Computed values

At the r²SCAN+U level, Li1 O4 Ti1 V1 (P4_1) shows a total magnetic moment per formula unit of 0.00 μ_B.
According to PBEsol, O4 Ru1 Ti1 (Cmmm) (remark: other calculations of this phase find no net moment) has a total magnetic moment per formula unit of 1.06 μ_B.
According to r²SCAN+rVV10, O5 Ti1 Tl2 (Pnma) has a total magnetic moment per formula unit of 0.00 μ_B.
According to r2SCAN, Rb3KMn2O6 (P63/mcm) (remark: another spin order may be lower) has a total magnetic moment per formula unit of 6.0 μ_B.
At the r²SCAN+rVV10 level, Cl10 La12 O25 W4 (P1) shows a total magnetic moment per formula unit of 0.00 μ_B.
According to PBE, Fe1 O6 Pb2 Zr1 (Fm-3m) (remark: doubtful; another spin order may be lower) has a total magnetic moment per formula unit of 2.0 μ_B.
According to PBEsol, CoNiCu (Imm2) (remark: another spin order may be lower) has a total magnetic moment per formula unit of 2.26 μ_B.
According to r2SCAN, Ni7 Ti2 (C2/m) has a total magnetic moment per formula unit of 0.00 μ_B.